When alumina(100) [C2/m] with a zinc sulfide (110) [F-43m] overlayer is calculated with r²SCAN+rVV10, the work of separation is 0.36 J m⁻², the minimum interfacial distance is 2.24 angstrom and the interfacial dipole energy is 0.32 eV.
We ran r²SCAN+rVV10 on magnesium scandium sulfide (100) [Fd-3m] with a zinc sulfide (100) [F-43m] overlayer, lattice match 2 and found that its work of separation is 2.06 J m⁻², its minimum interfacial distance is 2.32 angstrom and its interfacial dipole energy is 0.135 eV.
We ran r²SCAN+rVV10 on Ga4GeO8(001) [C2/m] with a hafnium disulfide (0001) [P-3m1] overlayer and found that its work of separation is 0.307 J m⁻², its minimum interfacial distance is 2.85 angstrom and its interfacial dipole energy is -0.0146 eV.
When titanium nitride (001) on niobium nitride (001) is calculated with r²SCAN+rVV10, the work of separation is 1.29 J m⁻², the min(W_sep, 2γ_metal) is 1.29 J m⁻², the contact angle (CA) is 106 ° and the separation between the metal and substrate slabs is 2.28 angstrom.
We ran r²SCAN+rVV10 on R-3m TlBiS2(01-12) on I-42m Cu2CdSnTe4(101) and found that its work of separation is 0.551 J m⁻², its minimum interfacial distance is 2.44 angstrom and its interfacial dipole energy is -0.365 eV.
We ran r²SCAN+rVV10 on P21/c Pd7Se2(10-1) on Pbca ZnAs(100) (remark: this method failed a lab check: work of separation) and found that its work of separation is 1.89 J m⁻².
We ran r²SCAN+rVV10 on P4132 Ta3Al2C(100) on Pnnm Ti2Se(100) and found that its work of separation is 3.69 J m⁻², its minimum interfacial distance is 2.05 angstrom and its contact potential difference Φ(Ta3Al2C) − Φ(Ti2Se) is 0.22 eV.
When lead(II) oxide (100) [Pbcm] with a germanium selenide (100) [Pnma] overlayer is calculated with r²SCAN+rVV10, the work of separation is 0.35 J m⁻², the minimum interfacial distance is 3.45 angstrom and the interfacial dipole energy is 0.29 eV.